Simulation summary

We ran DFT (r2SCAN) on sinoite (Si2ON2) and found that its volumetric mass density is 2.80 g/cm3, its energy above the convex hull of competing phases is -26 meV/atom and its cohesion energy is 6.18 eV atom⁻¹. As measured, it has a density of 2.81 g/cm³ (orthorhombic, theoretical density).
We ran DFT (r2SCAN) on BaK4I5 (space group P4/nmm) and found that its volumetric mass density is 3.44 g/cm3, its energy above the convex hull of competing phases is 9 meV/atom and its cohesion energy is 2.84 eV atom⁻¹.
We ran DFT (r2SCAN) on AlGd3O6 (space group Cmc21) and found that its volumetric mass density is 7.24 g/cm3, its energy above the convex hull of competing phases is 12 meV/atom and its cohesion energy is 6.91 eV atom⁻¹.
When Fe3Cr8S16 (space group P-4m2) is calculated with DFT (r2SCAN), the volumetric mass density is 3.72 g/cm3, the energy above the convex hull of competing phases is -1 meV/atom and the cohesion energy is 4.23 eV atom⁻¹.
When LaPbSrF7 (space group Cm) is calculated with DFT-PBEsol, the volumetric mass density is 6.36 g/cm3.
We ran DFT (r2SCAN) on Mn3K2S4 (space group P2/c) and found that its volumetric mass density is 2.92 g/cm3, its energy above the convex hull of competing phases is -48 meV/atom and its cohesion energy is 3.88 eV atom⁻¹. Experiment gives Mn3K2S4 (orthorhombic) a density of 2.83 g/cm³ (single crystal, X-ray).
We ran DFT (r2SCAN) on AlLiSeBr2 (space group Cc) and found that its volumetric mass density is 3.30 g/cm3, its energy above the convex hull of competing phases is 23 meV/atom and its cohesion energy is 3.43 eV atom⁻¹.
When MgVH4 (space group R-3m) is calculated with DFT-PBE, the volumetric mass density is 3.03 g/cm3, the energy above the convex hull of competing phases is 51 meV/atom, the cohesion energy is 2.80 eV atom⁻¹ and the Fermi-level density of states is 0.21 per eV per atom.
We ran r2SCAN+U+rVV10 on NiLiO2 (space group C2/m) and found that its volumetric mass density is 5.00 g/cm3, its energy above the convex hull of competing phases is 61 meV/atom and its Fermi-level density of states is 0.22 per eV per atom. As measured, NiLiO2 (R-3m) has a density of 4.8 g/cm³.
When CaF2-type CoSi2 (-0.75% uniaxial deformation along [001]) is calculated with DFT-PBEsol, the volumetric mass density is 5.110 g/cm3, the average nearest-neighbor distance is 2.299 Å, the smallest first-neighbour distance of silicon is 2.299 Å, the longest Si–X distance (X = first-shell neighbor) is 2.299 Å and the avg. transverse strain ε_T is 0.283 %. As measured, unstrained CoSi2 (fluorite, Fm-3m) has a density of 4.94 g/cm³ (pycnometry).
When orthorhombic AgF2 is calculated with DFT (r2SCAN), the volumetric mass density is 5.79 g/cm3, the energy above the convex hull of competing phases is -66 meV/atom and the cohesion energy is 2.87 eV atom⁻¹. Experiment gives it a density of 5.942 g/cm³ (orthorhombic).
We ran DFT (r2SCAN) on BiSrLi (space group P4/nmm) and found that its volumetric mass density is 5.72 g/cm3, its energy above the convex hull of competing phases is 13 meV/atom and its cohesion energy is 2.88 eV atom⁻¹.
When KSrSb (space group Pnma) is calculated with r2SCAN+rVV10, the volumetric mass density is 3.51 g/cm3, the energy above the convex hull of competing phases is -41 meV/atom and the cohesion energy is 2.87 eV atom⁻¹.
When Cu2CsI3 (space group Cmcm) is calculated with DFT (r2SCAN), the volumetric mass density is 4.96 g/cm3, the energy above the convex hull of competing phases is 7 meV/atom and the cohesion energy is 2.78 eV atom⁻¹. In the lab, Cu2CsI3 (Cmcm) shows a density of 5.01 g/cm³ (single crystal).
When PbAuHo (space group F-43m) is calculated with DFT (r2SCAN), the volumetric mass density is 12.26 g/cm3, the energy above the convex hull of competing phases is -84 meV/atom and the Fermi-level density of states is 0.03 per eV per atom.
We ran DFT (r2SCAN) on PtCo2 (space group Immm) and found that its volumetric mass density is 13.84 g/cm3, its energy above the convex hull of competing phases is 71 meV/atom, its cohesion energy is 5.10 eV atom⁻¹ and its Fermi-level density of states is 0.98 per eV per atom.